{"compound": "SnSe grown at 350 °C (anion share 1) with Na at a doping level of 10^18.68 cm⁻³", "method": "VASP (PBEsol with hybrid band edges)", "log10 of the free hole concentration p in cm⁻³": 18.71, "log10 of the compensating charge concentration in cm⁻³": 12.13, "μ − μ_sat [eV]": -0.240}
{"compound": "4H-SiC, doped with 10^17.3 cm⁻³ Al, grown at 1600 °C with anion share 1", "method": "HSE06 defect energies in mass action", "log10 of the free hole concentration p in cm⁻³": 16.58, "μ − μ_sat [eV]": -1.45}